* orthorhombic NbRb3S4 (space group Pnma, no. 62): r2SCAN+rVV10 energy separation between the two highest valence bands 0.00 eV
* Sr2MnO2Cl2 (space group I4/mmm): r2SCAN-L net spin moment 0.68 μB per atom